Simulation summary

GdBi₁₅O₁₆(SO₃)₈(010) surface [P1] by DFT (r2SCAN) => E_surf 0.47 J/m2
CaB₄(201) surface [P4/mbm] by r2SCAN+rVV10 => E_surf 2.04 J/m2
Ti3Si [P42/n], (001) surface by DFT (r2SCAN) => E_surf 2.10 J/m2
Co₂AlSi₂(101̄0) surface [P3̄m1], 13.5 Å slab by DFT (r2SCAN) => E_surf 2.46 J/m2
Pd₃ZnIn₂(101) surface [P4/mmm], 12.0 Å slab by PET-MAD-S 1.6 (machine-learned potential) => E_surf 1.28 J/m2
ZrV17B36 [P6/mmm], (0001) surface by DFT (PBEsol) => E_surf 3.31 J/m2
PbCdSnS₃(112̄0) surface [P3m1], 8.1 Å slab by MS0 (remark: doubtful: it includes the strain energy of another functional's geometry) => E_surf 0.17 J/m2
Fe₂Be(310) surface [I4/mcm] by DFT (r2SCAN) => E_surf 2.59 J/m2
KRhSe2 [R3m], (11-20) surface, 7.7 Å film by PET-OMAD-S (machine-learned potential) => E_surf 0.74 J/m2
B2 WMo(111) surface, top layer half a layer of Mo, then W by DFT (r2SCAN) => E_surf 3.66 J/m2
Ti₂Ru(010) surface [Cmcm], 19.8 Å slab by vdW-DF-cx (remark: doubtful: it includes the strain energy of another functional's geometry) => E_surf 2.74 J/m2
Pd₂PtSn₂(100) surface [Cmc2₁], 4.3 Å slab by hybrid DFT (HSE06) (remark: doubtful: it includes the strain energy of another functional's geometry) => E_surf 1.18 J/m2
L21 TaCo₂Al(110) surface, 8.3 Å slab by DFT (PBEsol) => E_surf 2.41 J/m2
Ca3Au [Pnma], (001) surface, ending in 2 Ca over Ca by DFT (r2SCAN) => E_surf 0.69 J/m2
Ti6Rh7Al16 [Fm-3m], (331) surface by DFT (r2SCAN) => E_surf 1.95 J/m2
NaZn13-type LaCu₁₃(110) surface, top layer half a layer of LaCu, then Cu by DFT (r2SCAN) => E_surf 1.59 J/m2
La₂ZnO₄(110) surface [Pnma] by DFT (r2SCAN) => E_surf 0.80 J/m2
PrFeO₄(130) surface [Cmc2₁] by DFT (r2SCAN) => E_surf 0.84 J/m2
Y3Rh [Pnma], (100) surface, 7.1 Å film by PET-OMAD-S (machine-learned potential) => E_surf 1.16 J/m2
Nb₂Sb₂₄O₄₁(110) surface [P222] by DFT (r2SCAN) (remark: perhaps lowered by a distortion) => E_surf 0.32 J/m2
Ta₃Rh(110) surface [Pm3̄n] by DFT (r2SCAN) => E_surf 3.11 J/m2
Ag₂BeSiS₄(101) surface [I4̄2m] by DFT (r2SCAN) => E_surf 0.36 J/m2
BaPd2O3 [I41/amd], (101) surface, ending in half a plane of Pd over BaO by DFT (r2SCAN) => E_surf 1.25 J/m2
NiAs-type VTe(213̄0) surface by DFT (r2SCAN) => E_surf 1.11 J/m2
AgCu₂SbTe₄(103) surface [I4̄2m] by r2SCAN+rVV10 => E_surf 0.45 J/m2
Sr₂Ir(110) surface [Fm3̄m], top layer Sr₂Ir, then Sr₂Ir by DFT (r2SCAN) => E_surf 0.70 J/m2
MnBO₃(101̄) surface [C2/c] by DFT (r2SCAN) => E_surf 0.45 J/m2
CdAu₂GeTeSe₃(112̄) surface [Cm] by r2SCAN+rVV10 => E_surf 0.26 J/m2
Ga(IO₃)₃(112̄0) surface [P6₃] by DFT (r2SCAN) (remark: perhaps lowered by a distortion) => E_surf 0.48 J/m2
Ti₂PtAgAl₂(112̄0) surface [P6̄m2], 8.8 Å slab by PET-OMat-S (machine-learned potential) => E_surf 1.52 J/m2
Rb₂Na₂Sn₂Sb₂BrCl(011̄2) surface [P3̄m1] by r2SCAN+rVV10 => E_surf 0.49 J/m2
Al₃F₁₁(001) surface [C2/m] by DFT (r2SCAN) (remark: may be polar) => E_surf 1.14 J/m2